Compound & Symmetry & Method & Remark & Result \\
\hline
SiMgLiOx glass (Si:Mg:Li = 50:40:10) & - & r2SCAN+rVV10 & a learned potential made the glass & mass density ρm 2.610 g/cc; Young's modulus 80.907 GPa; average cation coordination number 4.275; average nearest-neighbor bond length 1.832 Å; formation energy -2.946 eV per atom \\
Au9Zn2 & C2/m & DFT (r2SCAN) & - & mass per unit volume 16.96 g/cc; mean nearest-neighbour (NN) spacing 2.809 Å; unit-cell parameter a 14.58 Å; b lattice parameter 4.100 Å; cell length c 6.534 Å; β (conventional cell) 107.4 degrees \\